Simulation summary

* HgMgS₂ (space group R3m): PET-OMAD-S (machine-learned potential) unit cell volume (hexagonal axes) 286.2 Å³, number of atoms in the cell 12
* Ta₄WZrC₆ (space group P3m1): PET-OMAD-S (machine-learned potential) unit cell volume 132.8 Å³, number of formula units Z 1
* SnGe (space group C2/m): GFN1-xTB (tight binding) unit cell volume (16 atoms) 451.3 Å³
* ZrSi₅N₈ (space group I-4): GFN1-xTB (tight binding) unit cell volume (28 atoms) 308.7 Å³
* KNa₂Nb₂O₂(PO₄)₃ (space group Cc): r²SCAN unit cell volume (Z = 4) 1133 Å³, volume per atom 12.88 Å³
* NaLiB₂F₈ (space group Amm2): PET-MAD-S 1.6 (machine-learned potential) unit cell volume (24 atoms) 262.8 Å³
* Y2GaAs (space group Cmcm): r²SCAN unit cell volume 392.6 Å³, number of atoms in the cell 16
* Rb₂InGaS₄ (space group P2/m): r²SCAN unit cell volume 191.8 Å³, number of atoms in the cell 8
* bismuth vanadium tetraoxide (space group C2/m): PBEsol unit cell volume 767.2 Å³, number of atoms in the cell 48
* BeGa2S4 (space group I-4): r²SCAN+rVV10 unit cell volume 265.2 Å³, number of atoms in the cell 14
* W2MoTe2S4 (space group P3m1): r²SCAN+rVV10 unit cell volume 188.5 Å³, number of atoms in the cell 9, volume per atom 20.95 Å³
* MnFe₃ (space group P4/mmm): MEAM (force field) unit cell volume (4 atoms) 47.46 Å³
* Tl₂BaSnTe₄ (space group P-42₁c): r²SCAN+rVV10 unit cell volume 565.3 Å³, number of formula units Z 2
* Sr₈Bi₃AsTe₂ (space group C2): r²SCAN+rVV10 unit cell volume 982.2 Å³, number of atoms in the cell 28
* Dy₃Sc₂S₇ (space group C2/m): r²SCAN unit cell volume (Z = 2) 507.6 Å³, volume per atom 21.15 Å³
* TlCu₃Se₂ (space group P-3m1): r²SCANh unit cell volume 152.7 Å³, number of atoms in the cell 6
* BTeO₃F (space group R3): r²SCAN+rVV10 unit cell volume (hexagonal axes) 235.1 Å³, number of atoms in the cell 18
* Ru₃PtNiSi₅ (space group P4mm): PET-OMat-S (machine-learned potential) unit cell volume (10 atoms) 128.0 Å³, volume per atom 12.80 Å³
* rocksalt gallium monophosphide (space group Fm-3m): PBEsol unit cell volume 134.2 Å³, number of formula units Z 4
* rhombohedral Sb (space group R-3m): PBE+D3 unit cell volume (hexagonal axes) 178.4 Å³, number of atoms in the cell 6, volume per atom 29.74 Å³
* K₂NbRuO₆ (space group P4/mmm): PBEsol (remark: doubtful) unit cell volume (Z = 1) 120.3 Å³
* β-KBiP₂Se₆: r²SCAN+rVV10 unit cell volume (20 atoms) 540.4 Å³
* KLiInAs (space group R3m): mBEEF unit cell volume (hexagonal axes, 12 atoms) 335.0 Å³
* Sc₇Ti₂TaN₁₀ (space group P2/m): r²SCAN unit cell volume (Z = 1) 215.8 Å³